* K2MgI4 in I4/mmm: r²SCAN unit-cell volume 589.7 Å³, number of formula units Z 2
* Ni3Si in Pm-3m: r²SCAN unit-cell volume 41.61 Å³, number of formula units Z 1
* YNi4ZnSn2 in R-3m: GGA-PBEsol unit-cell volume (hexagonal axes, 24 atoms) 372.2 Å³
* ScIrAs in Pnma: r²SCAN unit-cell volume (Z = 4) 197.2 Å³, volume per atom 16.43 Å³
* NaCuSe2 in Pnnm: r²SCAN unit-cell volume (Z = 2) 180.8 Å³
* CaCrSi in P4/nmm: r²SCAN unit-cell volume (6 atoms) 124.1 Å³
* Ti2Co8Zn3InGa2 in I4/mmm: GGA-PBEsol unit-cell volume 382.2 Å³, number of formula units Z 2
* fluorine in I4/mmm: optB88-vdW unit-cell volume 21.23 Å³, number of atoms in the cell 2, volume per atom 10.61 Å³
* TiVW2 in Cmmm: HSEsol unit-cell volume 119.0 Å³, number of formula units Z 2
* In2AsSb in P-4m2: MACE-MPA-0 (machine-learned potential) unit-cell volume 131.8 Å³, number of formula units Z 1
* Li2Ti2Sb2O in I4/mmm: r²SCAN unit-cell volume (14 atoms) 250.7 Å³
* GdPd in Cmcm: r²SCAN unit-cell volume (8 atoms) 184.4 Å³, volume per atom 23.05 Å³